r²SCAN gives monoclinic RbBS3 (space group P2_1/c, monoclinic) a net magnetization of 0.0 Bohr magnetons per atom. r2SCAN+SOC predicts that rhombohedral Ti3C2 (space group R-3c, rhombohedral) (on the lattice of Mo3C2) has a D(E) averaged from about 0.2 eV below to about 0.2 eV above EF of 0.573 states/eV per atom.